Calculated properties

PBEsol+DMFT at 600 K, paramagnetic gives LiV2N3 in C2/m a m*/m_band (DMFT) of 1.27, a DMFT electronic specific heat coefficient per formula unit of 8.4 mJ/(mol K²), an instantaneous local moment (DFT+DMFT) of 1.657 μB, a DMFT persistent local moment of 0.19 μB and a DMFT spectral gap in the paramagnetic state of 0.0 eV.